Simulation summary

r2SCAN+U predicts that rhombohedral Ni2CaTeO6 in R3 has an effective mass of holes in the a–b plane of 12 m_0 and a mh* along c of 16 m_0. DFT (r2SCAN) gives orthorhombic VCaKO4 in Cmcm an effective mass of holes in the a direction of 1.2 m_0, a hole effective mass along [010] of 2.9 m_0 and a mh* along c of 10 m_0. DFT (r2SCAN) predicts that Ag2HfF6 in P21/c has a hole effective mass along [010] of 5.8 m_0 and a mh at 11° to [100] of 33 m_0. r2SCAN+U+rVV10 gives monoclinic CrRb2I5 in Cm a hole effective mass along [010] of 0.80 m_0, a mh at 3° to [100] of 1.1 m_0 and a hole effective mass mh* at 3° from the (001) normal of 1.1 m_0. DFT (r2SCAN) predicts that tetragonal GaAg2BSe4 in I-4 has an effective mass of holes in the a–b plane of 0.75 m_0 and a mh* along c of 1.4 m_0. r2SCAN+rVV10 gives monoclinic Bi3SmS6 in P2_1/m a hole effective mass mh* at 2° from [001] of 0.64 m_0, a hole effective mass along [010] of 1.2 m_0 and a hole eff. mass (2° from bc-plane normal) of 4.3 m_0. r2SCAN+rVV10 predicts that Tl2PaU2S6 in C2/m has an effective mass of holes in the a direction of 8.0 m_0 and a hole effective mass along [010] of 9.7 m_0. r2SCAN+U predicts that Mn3(AsO4)(OH)4 in Pnma has an effective mass of holes in the a direction of 15 m_0 and a mh* along c of 31 m_0. DFT (r2SCAN) predicts that monoclinic CaSiN2 in P2_1/c has a hole effective mass along a direction 8° from [101] of 0.99 m_0, a hole effective mass along [010] of 1.4 m_0 and a hole effective mass along a direction 5° from [10−1] of 5.2 m_0. DFT (r2SCAN) predicts that Ag2HgGeSeS3 in Cm has a hole effective mass along [010] of 0.47 m_0, a hole effective mass mh* at 16° from the (001) normal of 1.6 m_0 and a mh at 16° to [100] of 2.8 m_0. DFT (r2SCAN) gives LaAgO3 in Pbcm a mh* along c of 1.6 m_0, a hole effective mass along [010] of 1.8 m_0 and an effective mass of holes in the a direction of 8.3 m_0. r2SCAN+rVV10 predicts that triclinic C10H8N2O2S2Sn in P-1 has a hole effective mass mh* at 2° from the (001) normal of 2.2 m_0, a mh at 2° to [100] of 7.0 m_0 and a hole effective mass at 2° from the normal to the ac plane of 35 m_0. DFT (r2SCAN) gives monoclinic RuGdSr2O6 in C2/m an effective hole mass mh along the reciprocal axis a* of 2.2 m_0, a mh* along c of 5.2 m_0 and a hole effective mass along [010] of 5.3 m_0. r2SCAN+U gives rhombohedral Cr2ScYO6 in R3 an effective mass of holes in the a–b plane of 9.7 m_0 and a mh* along c of 41 m_0. r2SCAN+rVV10 gives Hf2I3Br3 in P-62m an effective mass of holes in the a–b plane of 16 m_0 and a mh* along c of 0.090 m_0. DFT (r2SCAN) predicts that orthorhombic Ag4ClF3 in Pmmn has a mh* along c of 0.77 m_0, an effective mass of holes in the a direction of 0.84 m_0 and a hole effective mass along [010] of 1.0 m_0. DFT (r2SCAN) predicts that Lu2Cu(SO4)2(TeO3)2 in P-1 has a hole effective mass mh* at 4° from [001] of 12 m_0. r2SCAN+U predicts that hexagonal MnNa6O4 in P6_3mc has an effective mass of holes in the a–b plane of 20 m_0 and a mh* along c of 28 m_0. DFT (r2SCAN) predicts that triclinic HgKRb2F6 in P-1 has an effective mass of holes normal to the (010) plane of 1.2 m_0. DFT (r2SCAN) gives monoclinic In2PdLi3O6 in C2/m a hole effective mass along [010] of 4.0 m_0, a hole effective mass mh* at 18° from the (001) normal of 5.0 m_0 and a mh at 18° to [100] of 17 m_0. DFT (r2SCAN) gives trigonal IrLaF6 in P-31c a mh* along c of 9.0 m_0. r2SCAN+U gives monoclinic Co2OF3 in C2/m an effective mass of holes in the a direction of 8.8 m_0 and a hole effective mass along [010] of 9.6 m_0. DFT (r2SCAN) gives CaB2O4 in Cc a hole effective mass mh* at 17° from the (001) normal of 2.7 m_0, a mh at 17° to [100] of 7.7 m_0 and a hole effective mass along [010] of 7.9 m_0. DFT (r2SCAN) predicts that trigonal HgLi2K3F9 in P-3m1 has an effective mass of holes in the a–b plane of 3.8 m_0. r2SCAN+rVV10 gives monoclinic TiLaKS4 in P2_1/m a hole effective mass along [010] of 0.61 m_0, a hole effective mass along a direction 14° from [10−1] of 2.1 m_0 and a hole effective mass along [101] of 8.0 m_0. DFT (r2SCAN) gives AgPb(CO3)2 in C2/c an effective mass of holes in the a direction of 0.85 m_0, a hole effective mass along [010] of 5.1 m_0 and a mh* (⊥ ab plane) of 20 m_0. DFT (r2SCAN) gives tetragonal HfKRb2OF5 in I4mm an effective mass of holes in the a–b plane of 8.2 m_0 and a mh* along c of 12 m_0. DFT (r2SCAN) predicts that monoclinic Cs2C2O4 in P2_1/c has a hole effective mass mh* at 16° from [001] of 9.5 m_0 and a hole effective mass along [010] of 24 m_0. DFT (r2SCAN) gives monoclinic Be2CdF6 in C2/c a mh at 7° to [100] of 1.9 m_0, a hole effective mass along [010] of 4.0 m_0 and a hole effective mass mh* at 7° from the (001) normal of 39 m_0. DFT (r2SCAN) gives triclinic Bi3AsO7 in P-1 a mh at 13° to [100] of 2.0 m_0, a hole effective mass along a direction 21° from [1−11] of 3.5 m_0 and a hole effective mass along a direction 5° from [011] of 5.1 m_0. DFT (r2SCAN) gives monoclinic Ti2Zr3Pb5O15 in Cm a mh at 12° to [100] of 0.52 m_0, a hole effective mass along [010] of 1.1 m_0 and a hole effective mass mh* at 12° from the (001) normal of 1.1 m_0. DFT (r2SCAN) gives gamma-TaON a hole effective mass along [010] of 1.3 m_0, a hole effective mass mh* at 2° from [001] of 2.4 m_0 and a hole eff. mass (2° from bc-plane normal) of 10 m_0.